DFT results

Fe$_5$Si in P$\bar{6}$2m, +1% biaxial strain in (0001), no Poisson relaxation / PBEsol+DMFT / electronic heat capacity coefficient γ 59.316 mJ/(mol K²)
Fe3CoNi in R3m / PBEsol+DMFT (remark: not the ground state) / electronic heat capacity coefficient γ 67.80 mJ/(mol K²)
HfRu3B in Pm-3m / PBEsol+DMFT / electronic heat capacity coefficient γ 5.720 mJ/(mol K²)
NiRh$_2$ in Pmmn, (010) face, 9.2 Å slab / PBEsol+DMFT / electronic heat capacity coefficient γ 21.864 mJ/(mol K²)
CoCu$_{15}$ in P$\bar{6}$m2 / PBEsol+DMFT / electronic heat capacity coefficient γ 30.58 mJ/(mol K²)
Au$_2$Nb$_3$ in I4/mmm / PBEsol+DMFT / electronic heat capacity coefficient γ 9.390 mJ/(mol K²)
Mn2B2Sn in Cmmm / PBEsol+DMFT / electronic heat capacity coefficient γ 18.190 mJ/(mol K²)
La2Ni3ZnSb4 in P-4m2 / PBEsol+DMFT / electronic heat capacity coefficient γ 10.35 mJ/(mol K²)
Se$_6$Sn$_2$V in R$\bar{3}$ / PBEsol+DMFT (remark: not the ground state) / electronic heat capacity coefficient γ 13.743 mJ/(mol K²)
CoGeSi in Pnma, ε_[010] = +2%, uniaxial / PBEsol+DMFT / electronic heat capacity coefficient γ 5.697 mJ/(mol K²)
paramontroseite vanadium(IV) oxide (VO2) in Pnma, ε_[001] = -2%, uniaxial / PBEsol+DMFT / electronic heat capacity coefficient γ 27.171 mJ/(mol K²)
PSeV in Immm, +2.25% biaxial strain in (001), no Poisson relaxation / PBEsol+DMFT / electronic heat capacity coefficient γ 14.682 mJ/(mol K²)
AuPd$_5$ in C2/m, pressure: 16 GPa / PBEsol+DMFT / electronic heat capacity coefficient γ 26.478 mJ/(mol K²)
AlCrO$_2$Zr$_6$ in Amm2, pressure: 2 GPa / PBEsol+DMFT / electronic heat capacity coefficient γ 19.61 mJ/(mol K²)
Re3VS4Te4 in R3m / PBEsol+DMFT / electronic heat capacity coefficient γ 16.10 mJ/(mol K²)
L12 Co$_3$Ti, +3% isotropic strain within the (110) plane / PBEsol+DMFT / electronic heat capacity coefficient γ 25.460 mJ/(mol K²)